DFT results

[r2SCAN meta-GGA] La5ThIn2 in P4/mmm: unit cell volume = 258.0 Å³, number of formula units Z = 1
[DFT (PBE)] In2ZrN2S2 in P-6m2, No. 187: unit cell volume = 127.1 Å³, number of formula units Z = 1
[DFT (PBE)] B2 VFe: unit cell volume (Z = 1) = 23.86 Å³
[r2SCAN meta-GGA] CaSnTeO6 in P312: unit cell volume = 121.0 Å³, number of atoms in the cell = 9, volume per atom = 13.44 Å³
[DFT (PBEsol)] TiSn3S6Se2 in Cm, No. 8: unit cell volume (Z = 2) = 553.2 Å³, volume per atom = 23.05 Å³
[PET-OMAD-S (machine-learned potential)] ZrTiSi2 in Pmm2, No. 25 (remark: doubtful): unit cell volume = 63.14 Å³, number of formula units Z = 1
[DFT (PBEsol)] ordered Mg0.5Cd0.5Cu2O3 in Cm, No. 8 (remark: doubtful): unit cell volume = 289.9 Å³, number of atoms in the cell = 24
[HSE06 hybrid DFT] In2GaBP4 in P1, No. 1: unit cell volume (Z = 2) = 323.3 Å³, volume per atom = 20.21 Å³
[r2SCAN meta-GGA] Ni2GaS3 in I-4m2, No. 119: unit cell volume (12 atoms) = 207.4 Å³
[MACE-MPA-0 (machine-learned potential)] In4SnSb2Se in I-42m: unit cell volume (16 atoms) = 556.0 Å³
[r²SCAN+rVV10] CsRbAg2PdTe3 in Pbcm, No. 57: unit cell volume (Z = 4) = 1053 Å³
[MACE-MPA-0+D3(BJ) (machine-learned potential)] ordered CdS0.6Se0.2Te0.2 in Imm2, No. 44: unit cell volume (20 atoms) = 554.9 Å³
[MACE-MPA-0 (machine-learned potential)] BaZnPt2O6 in Amm2, No. 38: unit cell volume (Z = 2) = 253.1 Å³, volume per atom = 12.65 Å³
[DFT-LDA] MgCd2ZnTe4 in R3m, No. 160: unit cell volume (hexagonal axes) = 754.3 Å³, number of formula units Z = 3
[r2SCAN meta-GGA] V4WPt5 in P4/mmm, No. 123: unit cell volume = 145.0 Å³, number of atoms in the cell = 10
[DFT (PBEsol)] YNi2Ga4 in I4/mmm, No. 139: unit cell volume = 208.8 Å³, number of formula units Z = 2
[r²SCAN+U] CrVO4-type VPO4 in Cmcm, No. 63: unit cell volume (24 atoms) = 258.2 Å³
[GAM] WMo3P6As2 in Cm, No. 8: unit cell volume = 345.5 Å³, number of formula units Z = 2, volume per atom = 14.40 Å³
[r²SCAN+U] Ca6Fe5Ge5O24 in I41/a, No. 88: unit cell volume (Z = 4) = 1880 Å³
[DFT (PBEsol)] Mo4MnPtNi2 in P4/mmm, No. 123: unit cell volume (Z = 1) = 106.4 Å³
[DFT (PBEsol)] SrPbF4 in P4/mmm: unit cell volume (Z = 1) = 98.94 Å³, volume per atom = 16.49 Å³
[MACE-MPA-0 (machine-learned potential)] HfTi2O6 in C2, No. 5: unit cell volume = 371.5 Å³, number of atoms in the cell = 18, volume per atom = 20.64 Å³
[rev-vdW-DF2] Ba2LaNbO6 in C2/m, No. 12: unit cell volume = 321.9 Å³, number of atoms in the cell = 20
[r2SCAN meta-GGA] CaP in P-62m, No. 189: unit cell volume = 289.2 Å³, number of formula units Z = 6